We ran HSE06+D3 on Cd4TiO2F8 [P4/nmm] and found that its unit cell volume (Z = 2) is 376.8 Å³ and its volume per atom is 12.56 Å³. When TaAu [P4/nmm] is calculated with GGA-PBEsol, the unit cell volume is 68.78 Å³, the number of atoms in the cell is 4 and the volume per atom is 17.19 Å³. When Ti$_{2}$HfBa$_{3}$O$_{9}$ [Amm2, orthorhombic] is calculated with r²SCAN, the unit cell volume (30 atoms) is 407.4 Å³. We ran r²SCAN on Cu$_{2}$Sr$_{2}$Br [P$\bar{6}$m2, hexagonal] and found that its unit-cell volume is 136.1 Å³, its number of atoms in the cell is 5 and its volume per atom is 27.21 Å³.